Calculated properties

According to r2SCAN+rVV10, Y2Te3 (Fddd) has a max. phonon frequency of 202 cm^-1, a highest long-wavelength LO phonon frequency ωLO of 202 cm^-1, a ⟨ωph⟩ of 112 cm^-1, a Debye temperature from the mean phonon frequency of 216 K, a largest gap in the vibrational density of states (VDOS) of 0 cm^-1 and a vibrational zero-point energy of 20.9 meV per atom. According to r2SCAN+rVV10 shifted to the HSE06 gap, Al1 Cs1 P2 S4 Se3 (C2) has a refractive index at 589 nm for light polarized along c of 2.28, a n (E ∥ b, λ = 589 nm) of 2.42 and a n(589 nm) for E ⊥ bc of 2.57. At the r2SCAN+U and HSE06 level, Sr2CoO2Cl2 (I4/mmm) shows a static k value of 10.6. According to r2SCAN, BaCuCrSe3 (Cmcm) has a Cu–Se nearest-neighbor distance of 2.40 Å, a Cr–Se nearest-neighbor distance of 2.65 Å and a Ba–Se nearest-neighbor distance of 3.26 Å. According to HSE06, Al2 S2 Te1 (I4_1md) has an E_onset (α = 10 μm⁻¹) of 3.835 eV, a 589 nm reflectivity of 16.84 %, a refractive index at 589 nm of 2.392, an absorption index k at 589 nm of 0.000, a refractive index at 193 nm of 2.765 and an absorption index k at 193 nm of 1.761. At the r2SCAN+rVV10 level, Sn(OH)Br (C2/m) shows a hole effective mass along a of 0.37 m_0, a hole effective mass perpendicular to the ab plane of 2.1 m_0 and a mh* (∥ b) of 4.0 m_0. At the r2SCAN+rVV10 level, Ba2 Cu1 Rh1 (R3m) shows a single-crystal elastic constant C11 of 60.0 GPa, a single-crystal elastic constant C12 of 30.2 GPa, a single-crystal elastic constant C13 of 5.3 GPa, a single-crystal elastic constant C33 of 27.6 GPa, a single-crystal elastic constant C44 of 1.0 GPa and a single-crystal elastic constant C14 of 0.8 GPa. According to r2SCAN, La2 Ni9 Y1 (R-3m) has a logarithmic volume derivative of the magnetic moment of 3.59 and a modulus of hydrostatic compression of 126 GPa. At the PBEsol level, RbTh2(AsO4)3 (C2/c) shows a net magnetic moment μ of 0.00 Bohr magnetons per atom. According to r2SCAN+rVV10, Ba2 In1 O1 Sb1 (P2_1/m) has a V/N of 31.9 Å^3/atom. At the r2SCAN level, C2 Ga1 In1 O2 Y2 (P3m1) (1 + 1 superlattice) shows a ΔHf of -1.46 eV/atom. At the r2SCAN level, Cl1 Dy1 O3 Se1 (Pnma) shows an rms displacement of Cl along the a axis at 298 K of 0.128 Å, a root-mean-square displacement of chlorine atoms along b at 298 K of 0.189 Å, a root-mean-square displacement of chlorine along the c axis at 298 K of 0.120 Å, an rms displacement of O along the a axis at 298 K of 0.137 Å, a root-mean-square displacement of oxygen atoms along b at 298 K of 0.111 Å and a root-mean-square displacement of oxygen along the c axis at 298 K of 0.125 Å. At the r2SCAN+SOC level, ordered Sr0.5Ca1.5Si (Pmc2_1) (remark: The undoped crystal's own electrons and holes change the coefficient by 10 μV/K or more up to 10¹⁸ per cm³ at 600 K and up to 10¹⁹ at 900 K, and the second set's often at heavier doping and lower temperature too. Those values, of which some even have their sign reversed, hang on the gap, and on giving electrons and holes the same relaxation time. r2SCAN usually makes a gap too narrow. HSE06 gives these bands a gap of 0.81 eV) shows a ratio of electrical conductivity to relaxation time at 600 K without doping of 0.011 ×10¹⁸ per Ω m s and a ratio of electrical conductivity to relaxation time at 900 K without doping of 0.17 ×10¹⁸ per Ω m s. According to r2SCAN+U, O9 Sr3 Ti1 V2 (C2) has an rms atomic displacement of strontium per Cartesian direction at 0 K of 0.040 Å, an rms atomic displacement of titanium per Cartesian direction at 0 K of 0.037 Å, an rms atomic displacement of vanadium per Cartesian direction at 0 K of 0.036 Å and an rms atomic displacement of oxygen per Cartesian direction at 0 K of 0.059 Å. According to r2SCAN+rVV10, CH3I (Pnma) has a computed bandgap of 3.68 eV. According to r2SCAN+rVV10 with HSE06 band edges, In vacancy in CdIn4P4Se (R3m) (site 3a at 0 0 0.59) has an unpaired electron number in the q = -2 state of 1 and an unpaired electron number in the q = -3 state of 0.00.